* orthorhombic SnCdSbP (I212121): r²SCAN + spin-orbit coupling (remark: The undoped crystal's own electrons and holes change the coefficient by 10 μV/K or more up to 10¹⁸ per cm³ at 300 K, up to 10¹⁹ at 600 K and up to 10²⁰ at 900 K, and the second set's often at heavier doping and lower temperature too. Those values, of which some even have their sign reversed, hang on the gap, and on giving electrons and holes the same relaxation time. r2SCAN usually makes a gap too narrow. HSE06 gives these bands a gap of 0.28 eV) intrinsic S_aa(300 K) -76 uV/K, intrinsic S_aa(600 K) -62 uV/K, intrinsic S_aa(900 K) -66 uV/K, undoped b-axis Seebeck coefficient at 300 K -76 uV/K, undoped b-axis Seebeck coefficient at 600 K -58 uV/K, undoped b-axis Seebeck coefficient at 900 K -66 uV/K
* rhombohedral Cd3TeO6 (R-3): r²SCAN + spin-orbit coupling (remark: The undoped crystal's own electrons and holes change the coefficient by 10 μV/K or more up to 10¹⁸ per cm³ at 900 K, and the second set's often at heavier doping and lower temperature too. Those values hang on the gap, and on giving electrons and holes the same relaxation time. r2SCAN usually makes a gap too narrow. HSE06 gives these bands a gap of 2.44 eV) intrinsic S_aa(900 K) -659 uV/K, Seebeck coefficient along c at zero doping and T = 900 K -676 uV/K